DFT results

We ran r²SCAN on ScIrGe [P-62m] and found that its net magnetic moment is 0.00 μB per formula unit.
When Mn2Fe3Ga3 [Pmmm] is calculated with r²SCAN, the magnetic moment per formula unit is 13.51 μB.
We ran r²SCAN on cubic gadolinium rhodium telluride (GdRhTe) [F-43m, no. 216] and found that its total magnetic moment per formula unit is 7.00 μB.
We ran r²SCAN+rVV10 on rhombohedral Cs₂Zr₇CBr₁₈ [R-3, no. 148] and found that its total spin moment per formula unit is 2.00 μB.
When trigonal Tm₆MnGe₂S₁₄ [P3, no. 143] is calculated with r²SCAN (remark: 4f moments left out; the magnetic order is undecided), the total spin moment is 5.00 μB per formula unit.
We ran HSE on orthorhombic Ag₂Bi₂SeS₃ [Imm2, no. 44] and found that its net moment per formula unit is 0.00 μB.
When WOCl3 [Imm2] is calculated with r²SCAN+rVV10, the total spin moment is 0.00 μB/formula unit.
We ran r²SCAN on tetragonal TaMo₄ intermetallic [I4/mmm, no. 139] and found that its magnetic moment is 0.00 μB per formula unit.
We ran HSE on tetragonal copper cadmium chloride (Cu₂CdCl₄) [P-42m, no. 111] and found that its magnetic moment is 0.00 μB/formula unit.
We ran GGA-PBE on tetragonal silver lanthanum oxide (Ag₂LaO₄) [I4₁/a, no. 88] and found that its magnetic moment per formula unit is 0.68 μB.
When monoclinic gallium iodide (Ga₂I₃) [P2₁/c, no. 14] is calculated with HSE06+D3, the magnetic moment is 0.00 μB/formula unit.
When Heusler Ru₂MnGa is calculated with rev-vdW-DF2 (remark: not the ground state), the total magnetization per formula unit is 2.15 μ_B.
When orthorhombic vanadium tungsten oxide (VW₃O₈) [Immm, no. 71] is calculated with r²SCAN (remark: another spin order may be lower), the magnetic moment is 0.82 μB/formula unit.
We ran r²SCAN on rhombohedral MgInAsTe [R3m, no. 160] and found that its total magnetic moment is 0.00 μB per formula unit.
When orthorhombic copper indium oxide (Cu₂In₂O₅) [Pna2₁, no. 33] is calculated with r²SCAN, the net moment per formula unit is 0.00 μB.
We ran r²SCAN on Ga5C4 [P21/c] and found that its total magnetic moment per formula unit is 0.00 μB.
We ran r²SCAN on triclinic YbHf₆O₁₀N₂ [P1, no. 1] and found that its net moment is 0.00 μB/formula unit.
We ran r²SCAN on orthorhombic ThCo₂Al₅ intermetallic [Immm, no. 71] and found that its magnetic moment is 0.00 μB/formula unit.
We ran PBEsol+SOC on trigonal VSeTe [P3m1, no. 156] and found that its total magnetization per formula unit is 1.00 μ_B.
When monoclinic SrTh₂GeSe₃ [Cc, no. 9] is calculated with r²SCAN+rVV10, the magnetic moment is 0.00 μB/formula unit.
We ran r²SCAN on monoclinic sodium lithium iron sulfide (NaLiFe₂S₄) [P2₁, no. 4] and found that its magnetic moment is 0.00 μB per formula unit.
When KMn3O6 [Cmcm] is calculated with GGA-PBE, the magnetic moment is 8.0 μB per formula unit.
We ran GGA-PBEsol on orthorhombic MnFe₅PtCo intermetallic [Amm2, no. 38] (remark: another spin order may be lower) and found that its total magnetic moment is 17.84 μB/formula unit.
When GeP2 [Pbam] is calculated with r²SCAN, the magnetic moment is 0.00 μB/formula unit.
When triclinic SrV₂O₄Se₂ [P1, no. 1] is calculated with r²SCAN (remark: the magnetic order is undecided), the total magnetic moment is 3.00 μB/formula unit.
We ran r²SCAN+rVV10 on Cs4Na5Sb3 [P-43m] and found that its net magnetic moment is 0.00 μB per formula unit.
We ran r²SCAN on tetragonal YbNiGeF [P4/nmm, no. 129] and found that its magnetic moment is 0.00 μB/formula unit.
We ran GGA-PBE on rhombohedral TiW₄ intermetallic [R-3m, no. 166] and found that its net moment per formula unit is 0.00 μB.
We ran r²SCAN+rVV10 on rhombohedral Sr₂PBr [R-3m, no. 166] and found that its total magnetic moment per formula unit is 0.00 μB.
When rhombohedral YGeTe₃ [R-3, no. 148] is calculated with r²SCAN, the total spin moment is 0.00 μB per formula unit.
We ran r²SCAN on Cs2CuF6 [I4/mmm] (remark: the magnetic order is undecided) and found that its net magnetic moment is 1.00 μB per formula unit.
When rhombohedral hafnium tin sulfide (HfSn₃S₆) [R3m, no. 160] is calculated with r²SCAN+rVV10, the total magnetic moment is 0.00 μB per formula unit.